Simulation summary

At the r2SCAN level, HfIr2Si2 [P4/nmm] shows a 450 nm reflectance of 46 %, a 550 nm reflectance of 45 %, a 633 nm reflectance of 48 % and a 650 nm reflectance of 49 %. At the r²SCAN+rVV10 level, the potassium silver beryllium chloride KAgBeCl4 [P2_1/m] shows an electric field gradient Vzz at K of -0.92 ×10²¹ V/m², a ηQ(K) of 0.36, an absolute value of the nuclear quadrupole coupling constant of potassium of 1.34 MHz, a highest K NQR frequency of 0.682 MHz, an electric field gradient Vzz at Ag of -3.75 ×10²¹ V/m² and a ηQ(Ag) of 0.36. At the r2SCAN level, Mg5Cu intermetallic [P4/mmm] shows a mean atomic volume of 20.1 A^3/atom. At the r2SCAN level, the cesium indium oxide Cs3InO3 [P2_1/c] shows a mean atomic volume of 25.3 A^3/atom. At the r2SCAN level, Zn4MnSe4S [Imm2] shows a Néel temperature of 27 K, a TMF of 181 K, a θCW of -182 K, a magnon energy bandwidth of 19 meV and a speed of the fastest magnons of 12 km s⁻¹. At the r²SCAN+rVV10 level, amorphous Si65Na35 oxide (remark: a learned potential made the glass) shows a mean Born effective charge of sodium of 1.07 e, a mean Born effective charge of oxygen of -1.60 e and a mean Born effective charge of silicon of 3.05 e. At the r²SCAN+rVV10 level, amorphous As41Te59 (remark: a learned potential made the glass) shows a material density of 5.383 g/cc, a ⟨CN⟩ of 2.49, a mean nearest-neighbour bond distance of 2.659 angstrom and a formation energy E_f of 0.116 eV per atom. According to r2SCAN, AgZn4Ga2 intermetallic [P1] has a resistivity × MFP, worst axis of 21.5 ×10⁻¹⁶ Ω m². According to r2SCAN, K2NaTcO4 [I-4] has an energy above hull (E_hull) of 42 meV/atom, an atomization energy per atom of 4.27 eV per atom and a D_calc of 3.25 g/cc. At the r²SCAN+SOC level, n-type conduction in strontium zinc fluoride Sr4Zn3F14 [P-62m] shows a Seebeck coefficient S at T = 900 K and doping concentration 1e+18 cm⁻³ of -566 uV/K, a Seebeck coefficient S at T = 900 K and doping concentration 1e+19 cm⁻³ of -369 uV/K and a Seebeck coefficient S at T = 900 K and doping concentration 1e+20 cm⁻³ of -182 uV/K. According to PBEsol, RuPt [R-3m] has a lowest zone-centre optic mode frequency (negative when imaginary) of 62.21 1/cm. According to EAM (force field), WTa2Pt intermetallic [P4/mmm] (remark: doubtful: it relaxed to a cell whose proportions differ from the given one's by over 8%) has a Voigt–Reuss–Hill shear modulus of 70.52 GPa, an E_VRH of 190.0 GPa, a second-order elastic constant C11 of 334.3 GPa, a second-order elastic constant C12 of 131.2 GPa, a second-order elastic constant C13 of 170.1 GPa and a second-order elastic constant C33 of 254.1 GPa. At the r2SCAN level, Sr2Au3Zn5 [P-4m2] shows a bare conduction-electron plasma energy Ep of 5.15 eV, a lowest principal unscreened plasma frequency of 3.56 eV, a lowest plasmon energy of 9.22 eV, a −Re(ε)/Im(ε) at a wavelength of 633 nm of 0.81, an opaque-surface solar absorptance α_sol of 28 % and a visible light transmittance of a 10 nm film of 31 %. At the r²SCAN with HSE06 band edges level, the point defect V_Rb in rubidium gallium chromium oxide RbGaCr2O8 [C2/m] shows a zero-phonon energy for electron capture at a centre of charge 0 of 2.67 eV, a Franck–Condon relaxation energy on electron trapping by the 0 charge state of 0.89 eV, a mean phonon energy of the q → q − 1 electron-capture transition with q = 0 of 67 meV, a lower bound on the Huang–Rhys factor S for electron capture in charge state 0 of 13.4, a classical barrier for electron capture by multiphonon emission at a center of charge 0 of 0.88 eV and a peak emission energy Eem for electron capture at charge 0 (if radiative) of 1.78 eV. According to r2SCAN, LaPt4CuGa2 intermetallic [C2/m] (+0.75% biaxial strain in the (001) plane) has a mean atomic volume of 17.6 A^3/atom. According to r²SCAN+rVV10 with HSE06 band edges, the point defect Sn_Bi in bismuth tellurium iodide (BiTeI) [P2_1/m] has an acceptor level (−/0) above Ev of 0.75 eV and an acceptor level (−/0) below Ec of 0.98 eV.